Calculated properties

r2SCAN meta-GGA predicts that Ca3In4Sn (Cmcm, orthorhombic) has an elastic stiffness C11 of 64.1 GPa, an elastic stiffness C12 of 33.7 GPa, an elastic stiffness C13 of 28.8 GPa, an elastic stiffness C22 of 76.3 GPa, an elastic stiffness C23 of 22.2 GPa and an elastic stiffness C33 of 71.6 GPa. r2SCAN+rVV10 predicts that AgCd2GaTe4 (I-42m, tetragonal) has an E(VB) − E(VB−1) of 0.03 eV. r2SCAN meta-GGA predicts that MoP4(110) surface (C2/c, monoclinic) (P termination above P and MoP) has an E_vac − E_F of 5.2 eV. HSE06 hybrid DFT predicts that an interstitial chlorine atom in melt-quenched amorphous titanium-oxygen (33.3 at.% Ti and 66.7 at.% O) (avg. over sites, E_F = 0 at the VBM, Cl2 molecule reference) (remark: this method failed its lab check; a learned potential made the glass) has an E_form for charge state +1 of -0.41 eV, an E_form for charge state 0 of 2.19 eV and an E_form for charge state -1 of 3.54 eV. HSE06+SOC gives the junction between ZnxMg1−xS (x = 0.9375) and GaP1−xSbx (x = 0.0625), coherently strained to (110)-oriented Zn0.9375Mg0.0625S (remark: this method failed a lab check: barrier for electrons) a conduction-band offset (GaP0.9375Sb0.0625 minus Zn0.9375Mg0.0625S) of -0.225 eV. r2SCAN meta-GGA gives TiNbMoCo(010) surface (Imm2, orthorhombic) (6.4 Å slab) a specific surface energy of 2.4 J m⁻². r2SCAN+U predicts that BaMn3(PO4)3 (Imma, orthorhombic) has an average atomic basin volume of barium from Bader analysis of 24.6 Å^3, an average atomic basin volume of manganese from Bader analysis of 9.5 Å^3, an average atomic basin volume of phosphorus from Bader analysis of 2.8 Å^3 and an average atomic basin volume of oxygen from Bader analysis of 15.0 Å^3. r2SCAN meta-GGA predicts that LaAg3Au (P2_1/m, monoclinic) has an elastic stiffness C46 of 11.6 GPa. r2SCAN meta-GGA gives ordered Ba0.25Sr0.75Se0.75Te0.25 (Immm, orthorhombic) a theoretical E_g of 2.3 eV. r2SCAN meta-GGA gives ScTaNb4 (P-1, triclinic) an unscreened intraband plasma energy of 4.89 eV, a lowest of the three principal unscreened plasma energies of 3.93 eV, a lowest plasmon excitation energy of 19.71 eV, a localised surface plasmon Q factor (−ε_1/ε_2) for 633 nm light of 0.56, a solar absorptance α_s (opaque) of 33 % and a T_vis of a 10 nm film of 24 %. r2SCAN+SOC predicts that InNbF6 (Fm-3m, cubic) has a r2SCAN band gap with spin-orbit coupling of 3.14 eV. r2SCAN meta-GGA gives ScMgRh (I4mm, tetragonal) a reflectance trough wavelength of 460 nm and a reflectance at the dip of 41 %.